Calculations on orthorhombic Te2SO7 (#31) with DFT (r2SCAN) yield a CBM shift per unit temperature at 300 K excluding lattice expansion of -0.94 meV/K, a zero-point renormalization of the conduction band minimum at fixed lattice parameters of -326 meV and an electron–phonon renormalisation of the conduction band minimum at 300 K with fixed lattice parameters of -519 meV.
Calculations on 2H-WTe2 (#194) with DFT (r2SCAN) yield a CBM shift per unit temperature at 300 K excluding lattice expansion of -0.21 meV/K, a zero-point renormalization of the conduction band minimum at fixed lattice parameters of -18 meV and an electron–phonon renormalisation of the conduction band minimum at 300 K with fixed lattice parameters of -67 meV.